Calculated properties

Li2BeGe [F-43m] | MACE-MPA-0 (machine-learned potential) | volume of the unit cell 192.2 Å³ | number of formula units Z 4
GaIn2P3 [I-4m2] | PBEsol | volume of the unit cell 287.1 Å³ | number of atoms in the cell 12
RuPd4Zn5 [Pmmm] | r²SCAN | volume of the unit cell 276.4 Å³ | number of formula units Z 2
Bi2AsS2 [C2/m] | r2SCAN+rVV10 | volume of the unit cell (Z = 4) 515.8 Å³
CsRbZn2P2 [P-3m1] | r²SCAN | volume of the unit cell 163.2 Å³ | number of formula units Z 1
delafossite copper scandium oxide [R-3m] | r2SCAN+SOC | volume of the unit cell (hexagonal axes) 152.5 Å³ | number of formula units Z 3 | volume per atom 12.71 Å³
La5Tl3 [I4/mcm] | r²SCAN | volume of the unit cell (32 atoms) 1063 Å³
LaGaO3 [Pm-3m] | PBEsol | volume of the unit cell 57.79 Å³ | number of formula units Z 1